Calculated properties

At the HSE level, K3Ta3Si2O13 (P-62m) shows a computed least direct gap of 4.61 eV, a computed band gap with spin-orbit coupling of 4.58 eV and a computed least direct gap with spin-orbit coupling of 4.58 eV. When K3Ta3Si2O13 (phase not stated) is measured, the band gap is 4.1 eV (powder).
At the r2SCAN+rVV10 level, FrAgThTe3 (Cmcm) shows a computed least direct gap of 1.69 eV, a computed band gap with spin-orbit coupling of 1.48 eV and a computed least direct gap with spin-orbit coupling of 1.55 eV.
According to HSE, Rb3H2I (P-3m1) has a computed least direct gap of 4.24 eV, a computed band gap with spin-orbit coupling of 4.19 eV and a computed least direct gap with spin-orbit coupling of 4.19 eV.
At the HSE level, tetragonal InTlTe2 (I4/mcm) shows a computed least direct gap of 1.20 eV and a computed band gap with spin-orbit coupling of 0.98 eV. Experiment gives it a band gap of 0.86 eV (indirect).